Within DFT (r2SCAN), SnPd6Mn2 (P-1, triclinic) is found to have a density of states at the Fermi level with spin-orbit coupling of 0.36 per eV per atom. Dy2SnS5 (Pbam) (at 300 K) was studied in DFT (r2SCAN), where its phonon frequency below which 50% of the heat is carried equals 48 cm^-1 and its phonon frequency below which 90% of the heat is carried equals 145 cm^-1. In2CuSnNi2 (P-6m2, hexagonal) was studied in hybrid DFT (HSE06) (remark: without LO-TO splitting), where its highest Γ-point phonon frequency equals 224 cm^-1. BaMn2Bi2 (I4/mmm) was studied in r2SCAN+rVV10, where its electron occupation of the 6p subshell per bismuth atom equals 4.5 and its DOS-weighted average of E − E_VBM over occupied Bi 6p states equals -2.45 eV. Sb substituting for Al (12-fold site) in Fe5Al8 (I-43m) (1 in 16) was studied in hybrid DFT (HSE06) (remark: doubtful: it includes the strain energy of another functional's geometry), where its substitution energy E_sub equals 1.69 eV. Within DFT (r2SCAN), FeCoRh2 (P4/mmm) is found to have an unscreened Drude plasma frequency ħω_p of 5.80 eV, a lowest-energy plasmon of 8.52 eV, a −ε1/ε2 at 633 nm of 0.01, an αs (opaque sample) of 37 %, a T_lum (film thickness 10 nm) of 18 % and a spectral width of the indefinite-permittivity range of 0.00 eV. Within DFT (r2SCAN), Al3V4 (I4/mmm, tetragonal) is found to have a modulus of rigidity of 97.3 GPa, a Young's modulus of 241 GPa, a Poisson's ratio (μ) of 0.24, a calculated density of 4.76 g/cm³, a modulus of hydrostatic compression of 152 GPa and an AU of 0.46. The (100) surface of NbW2 (Cmmm) (9.6 Å film) was studied in DFT-PBEsol, where its surface energy equals 3.91 J/m2. Within HSE06+SOC, free carriers (electrons) in pyrite PtN2 is found to have a largest ratio of power factor to scattering time at room temperature of 73 ×10¹⁰ W/(m K² s), a largest ratio of power factor to scattering time at 600 K of 170 ×10¹⁰ W/(m K² s) and a largest ratio of power factor to scattering time at 900 K of 220 ×10¹⁰ W/(m K² s). Within r2SCAN shifted to the HSE06 gap, Nb2SnO6 (R3m, rhombohedral) is found to have a refractive index in the long-wavelength limit of 2.30, an electronic contribution to the dielectric constant of 5.28, a 589 nm refractive index of 2.40, a Δn(λ → ∞) of 0.068, a birefringence at 589 nm of 0.070 and a V-number of 18. Within r2SCAN+rVV10, Cu2GeTe3(010) [Imm2] grown on MoSe2(0001) [P63/mmc] (remark: this method failed a lab check: work of separation) is found to have a work of interfacial separation of 0.26 J/m2. Within r2SCAN+rVV10, Rh2Sr3Sb3 (Cmcm, orthorhombic) is found to have an enthalpy of formation of -0.91 eV atom⁻¹. Within DFT (r2SCAN), Ga5CoTi (P4/mmm, tetragonal) is found to have a zz component of the Ti electric-field-gradient tensor in its principal axis system of -1.89 ×10²¹ V/m², an electric field gradient asymmetry η at the titanium nucleus of 0.00, a size of the Ti NMR quadrupolar coupling CQ of 11.3 MHz, a highest nuclear quadrupole resonance frequency of titanium of 2.42 MHz, a zz component of the Co electric-field-gradient tensor in its principal axis system of 0.69 ×10²¹ V/m² and an electric field gradient asymmetry η at the cobalt nucleus of 0.00. Within hybrid DFT (HSE06), WTeSe (P-3m1) is found to have a computed energy gap of 1.11 eV. Within hybrid DFT (HSE06), IrF4 (Cmce, orthorhombic) is found to have a computed smallest direct gap of 1.82 eV. Within hybrid DFT (HSE06), Fe2RbAs2 (I4/mmm, tetragonal) is found to have a density of states within about 0.4 eV of the Fermi energy of 0.451 states/eV per atom, a spin polarisation in the vicinity of the Fermi level of 40.52 % and a maximum spin magnetic moment on a single atom of 2.554 Bohr magnetons.